| Compound | Space group | Theory | Result |
|---|---|---|---|
| monoclinic AgF5Rh | No. 15 | r2SCAN | Ag 4d projected DOS at the Fermi level (states/eV per Ag atom) 0.50; Rh 4d projected DOS at the Fermi level (states/eV per Rh atom) 0.98; F 2p projected DOS at the Fermi level (states/eV per F atom) 0.13 |
| Ta4TiN5 | P-6m2 | HISS | average DOS within approximately ±0.2 eV of the Fermi level 0.202 states/eV per atom |
| cubic Ir2O7Sc2 | No. 227 | r2SCAN | volume per atom 10.9 Å³/atom |
| monoclinic Ga2O2Zn | No. 14 | r2SCAN | ΔE_f -1.38 eV/atom |